Calculated properties

formula & space group & system & theory & calculated band gap [eV] \\
\hline
tetragonal ZnSe$_{2}$ (zinc diselenide) & P$\bar{4}$2$_{1}$m & - & HSE06 & 1.93 \\
rhombohedral I2 La2 Pb1 & R$\bar{3}$m & -1% (001) biaxial strain & GW (G0W0 from r2SCAN) & 0.50 \\